DFT results

Calculations on AuLaAs [P6₃/mmc] with PET-MAD-S 1.6 (machine-learned potential) yield a unit-cell volume of 143.1 Å³ and a number of atoms in the cell of 6.

Calculations on BaFeF4 [Cmc21] with PET-OMat-S (machine-learned potential) yield a unit cell volume of 389.1 Å³, a number of formula units Z of 4 and a volume per atom of 16.21 Å³.

Calculations on PbTi₃ [Cmcm] with HSE yield a unit cell volume (16 atoms) of 290.6 Å³.

Calculations on Cr₂V [C2/m] with SevenNet-0 (machine-learned potential) (remark: doubtful: it relaxed to a cell whose proportions differ from the given one's by over 8%) yield a volume of the unit cell of 146.6 Å³ and a number of formula units Z of 4.

Calculations on RuRe₅B₁₂ [P6̄2m] with r²SCAN yield a unit-cell volume (18 atoms) of 162.5 Å³.

Calculations on SnHfSr₂O₆ [P4/mmm] with GGA-PBEsol yield a volume of the unit cell (10 atoms) of 136.4 Å³ and a volume per atom of 13.64 Å³.

With r2SCAN+rVV10, we obtain for Ga₂SbAs [Pmn2₁] a volume of the conventional unit cell (8 atoms) of 202.9 Å³.

Calculations on Ga₂Ni₃Sb₂ [C2/m] with MACE-MPA-0 (machine-learned potential) yield a unit cell volume of 241.4 Å³ and a number of formula units Z of 2.

With r²SCAN, we obtain for BaLu2Ge2O8 [R-3] a volume of the conventional unit cell (hexagonal axes, 39 atoms) of 497.2 Å³.

Calculations on MgCu2Se2 [P-4m2] with PBE+D3(BJ) yield a unit cell volume (5 atoms) of 96.70 Å³.

Calculations on Al₂Ga₂B₃As₇ [R3m] with GGA-PBEsol yield a cell volume V (hexagonal axes) of 786.7 Å³ and a number of atoms in the cell of 42.

Calculations on Cu₅Mn₃ [P2/m] with MACE-MPA-0 (machine-learned potential) yield a unit cell volume of 103.4 Å³ and a number of atoms in the cell of 8.

Calculations on ReMnB₈ [P2/m] with PET-OMat-S (machine-learned potential) yield a volume of the unit cell (10 atoms) of 78.09 Å³.

With GGA-PBE, we obtain for In₄ZnHgO₈ [F4̄3m] a cell volume of 790.3 Å³, a number of atoms in the cell of 56 and a volume per atom of 14.11 Å³.

With r²SCAN, we obtain for SnCoSi₂ [P4/mbm] a unit cell volume (Z = 2) of 160.1 Å³.

Calculations on Al₆Ti₄WMo [Cm] with GGA-PBEsol yield a volume of the unit cell of 369.7 Å³ and a number of formula units Z of 2.